First-principles data

* Sr₄Mn₆O₁₈I (I23, no. 197): r²SCAN (remark: another spin order may be lower) magnetic moment 12.99 μB per formula unit
* CsTiNbVW8Si22N44 (Pm): r²SCAN net moment per formula unit 0.00 μB